Task: estimate the r2SCAN result for the (01-12) α-GaPO4 surface (space group No. 152).
Answer: surface ionization potential 8.28 eV

Q: What does HSE06 give for the (010) surface plane of chalcocyanite (CuSO4) (outermost layer half a layer of Cu, subsurface O, from the bulk band edges)?
A: The surface ionization potential is 9.14 eV.

Task: estimate the r2SCAN result for the (10-14) surface of CdAl2O(BO3)2 (space group R32).
Answer: surface ionization potential 7.59 eV

Q: What does HSE06 give for the (001) orthorhombic ordered Sb2Se1.5S1.5 surface (space group No. 26) (outermost layer Se, subsurface Sb, from the bulk band edges)?
A: The surface ionization potential is 5.49 eV.